Simulation summary

Ru2AcB2 in Fddd by DFT (r2SCAN) -> mean ε2 over 800–2500 nm (interband only, no Drude term) 27
CsGeTaSe5 in P-1 by r2SCAN+rVV10 -> computed lowest direct bandgap including spin-orbit interaction 0.64 eV